Q: What does r2SCAN give for La dopant on the interfacial Ti site of the TiSi(101)/Si(001) contact (1.69×10¹⁴/cm²) (remark: another sort of site lies lower; an idealized interface; this method failed its lab check)?
A: The electron barrier is 0.33 eV and the hole barrier is 0.45 eV.

Task: estimate the r2SCAN+rVV10 with HSE06 band edges result for the interface between Ag(111) and B-type pentoxide-type Ta2O5(110).
Answer: electron barrier 1.98 eV

Q: What does r2SCAN with HSE06 band edges give for Pd2Ga on Ge(111) (remark: this method failed its lab check)?
A: The electron barrier is 0.67 eV and the hole barrier is -0.01 eV.

Q: What does r2SCAN with hybrid band edges give for the 4H-SiC–Sc0.7Si0.3O1.65 interface (remark: a learned potential made the glass; this method failed a lab check: barrier for electrons)?
A: The electron barrier is 1.308 eV.

Task: estimate the r2SCAN with HSE06 band edges result for Rh2Si on InP(110) (remark: this method failed a lab check: a barrier's change between two contacts on one III–V crystal; this method failed a lab check: a barrier's change between two nitrides or other such compounds on Si or Ge).
Answer: electron barrier 0.16 eV and hole barrier 1.17 eV

Task: estimate the r2SCAN+rVV10 with HSE06 band edges result for cubic ZnS(110) contacted by orthorhombic ScGe2(021), fit 2 (remark: this method failed a lab check: a barrier's change between two metals on one substrate).
Answer: electron barrier 1.06 eV and hole barrier 2.34 eV

Task: estimate the r2SCAN with hybrid band edges result for amorphous Zn0.6Al0.4O1.2 on Si3Ge (remark: a learned potential made the glass; this method failed its lab check).
Answer: electron barrier -0.019 eV and hole barrier 3.842 eV

Task: estimate the r2SCAN with HSE06 band edges result for ZrSi on InP(100) (remark: this method failed a lab check: a barrier's change between two contacts on one III–V crystal; this method failed a lab check: a barrier's change between two nitrides or other such compounds on Si or Ge).
Answer: electron barrier 0.35 eV and hole barrier 0.99 eV